First-principles data

* LuPtGa (space group Pnma): r²SCAN volume-normalized absorption cross section of a small nanosphere in water (400–700 nm) 21 μm²/μm³, volume-normalized absorption cross section of a small nanosphere in water (700–1350 nm) 6.3 μm²/μm³
* ScRh4Sn6 (space group I-42m): r²SCAN volume-normalized absorption cross section of a small nanosphere in water (400–700 nm) 11 μm²/μm³, volume-normalized absorption cross section of a small nanosphere in water (700–1350 nm) 5.5 μm²/μm³